Computed values

HSE06 predicts that ZnRb$_{2}$GeTe$_{4}$ (I$\bar{4}$2m, #121) has a volume of the conventional unit cell of 563.0 Å³ and a number of atoms in the cell of 16.
PBE predicts that Ca$_{5}$Cl$_{2}$Br$_{8}$ (P4/n, #85) has a volume of the unit cell of 858.7 Å³, a number of formula units Z of 2 and a volume per atom of 28.62 Å³.
PET-OMAD-S (machine-learned potential) gives Ga$_{2}$PdCuTi$_{2}$ (P$\bar{6}$m2, #187) a cell volume (6 atoms) of 86.75 Å³ and a volume per atom of 14.46 Å³.
r2SCAN gives Ga$_{3}$F$_{8}$ (Cc, #9) a conventional cell volume (Z = 8) of 1082 Å³.
PBEsol+D3(BJ) predicts that ordered Si$_{1.5}$Sn$_{0.5}$C (P321, #150) has a conventional cell volume of 170.4 Å³ and a number of atoms in the cell of 12.
HSE06 gives Sc$_{4}$N$_{2}$S$_{3}$ (Pnnm, #58) a unit cell volume (Z = 2) of 306.0 Å³.
r²SCAN+D3(BJ) gives PtIrSnO$_{6}$ (Cm, #8) a unit cell volume of 219.1 Å³ and a number of atoms in the cell of 18.
PET-MAD-S 1.6 (machine-learned potential) predicts that InGa6YN8 (P-42m) has a cell volume V (Z = 1) of 202.0 Å³.